At the r2SCAN+U level, Cr₂O₃(AsO₄) (space group P1̄) shows a unit cell volume (Z = 2) of 255.8 Å³. At the PBEsol level, NaRuF6 (space group C2) shows a unit cell volume of 235.0 Å³, a number of formula units Z of 2 and a volume per atom of 14.69 Å³. At the r2SCAN+rVV10 level, NpO₂(CO₃) (space group Imm2) shows a unit cell volume (Z = 2) of 184.7 Å³. According to PBEsol, CdHgTe₂ (space group R3m) has a cell volume V (hexagonal axes) of 413.0 Å³ and a number of formula units Z of 3. At the vdW-DF-cx level, Hg₃ZnS₄ (space group R3m) shows a conventional cell volume (hexagonal axes, 24 atoms) of 580.1 Å³. According to SG4, PbTe₃ (space group P4/mmm) has a unit cell volume (Z = 1) of 127.5 Å³. At the PBEsol level, WMn (space group Cmm2) shows a cell volume V of 160.6 Å³, a number of atoms in the cell of 12 and a volume per atom of 13.38 Å³. At the PBEsol level, KMoOsO₆ (space group P312) (remark: doubtful) shows a unit cell volume (Z = 1) of 139.1 Å³ and a volume per atom of 15.45 Å³.